Compound & Symmetry & Case & Theory & Remark & Result \\
\hline
ZrTiWSi$_{6}$ & P2 & - & PBEsol+DMFT & - & largest lasting moment of a d shell in the paramagnet 0.062 μB; largest instantaneous moment of a d shell 1.628 μB; mass enhancement of the quasiparticles 1.041 \\
L21 ZrPd$_{2}$Al & - & - & PBEsol+DMFT & - & largest lasting moment of a d shell in the paramagnet 0.031 μB; largest instantaneous moment of a d shell 0.776 μB; mass enhancement of the quasiparticles 1.014 \\
W2TiTe6 & P-6m2 & - & PBEsol+DMFT & - & largest lasting moment of a d shell in the paramagnet 0.117 μB; largest instantaneous moment of a d shell 1.557 μB; mass enhancement of the quasiparticles 1.114 \\
MoPd$_{4}$ & R-3m & - & PBEsol+DMFT & - & largest lasting moment of a d shell in the paramagnet 0.170 μB; largest instantaneous moment of a d shell 1.802 μB; mass enhancement of the quasiparticles 1.146 \\
cubic quadruple perovskite CaMn$_{7}$O$_{12}$ & - & - & PBEsol+DMFT & not the ground state & largest lasting moment of a d shell in the paramagnet 3.956 μB; largest instantaneous moment of a d shell 4.037 μB \\
ZnNi$_{5}$ & Cmmm & - & PBEsol+DMFT & - & largest lasting moment of a d shell in the paramagnet 0.252 μB; largest instantaneous moment of a d shell 1.012 μB; mass enhancement of the quasiparticles 2.056 \\
CaCuO$_{2}$ & P2$_{1}$/m & external pressure of 4 GPa & PBEsol+DMFT & - & largest lasting moment of a d shell in the paramagnet 0.845 μB; largest instantaneous moment of a d shell 0.936 μB \\
MnSnSe4 & C2/m & sheet, 1 layer & PBEsol+DMFT & - & largest lasting moment of a d shell in the paramagnet 3.215 μB; largest instantaneous moment of a d shell 3.438 μB \\